DFT results

When a Ru2Si/Ge(111) Schottky contact is calculated with r2SCAN, the specific interface energy γi is 0.637 J/m2.
When a TiAl2/InAlAs2(110) Schottky contact is calculated with r2SCAN, the specific interface energy γi is 0.78 J/m2.
We ran r2SCAN on a GdB2/CdTe(110) Schottky contact and found that its specific interface energy γi is 0.21 J/m2.
When a LaSi2/SiGe(110) Schottky contact is calculated with r2SCAN, the specific interface energy γi is 0.869 J/m2.
When a C49-TiSi2/Ga2AsP(110) Schottky contact is calculated with r2SCAN, the specific interface energy γi is 0.91 J/m2.
When a LaSn3/Ge(111) Schottky contact is calculated with r2SCAN, the specific interface energy γi is 0.20 J/m2.
When a CaPb3/3C-SiC(001) Schottky contact is calculated with r2SCAN, the specific interface energy γi is 1.84 J/m2.
We ran r2SCAN on a NbNi3/O-terminated diamond(001) Schottky contact and found that its specific interface energy γi is -2.09 J/m2.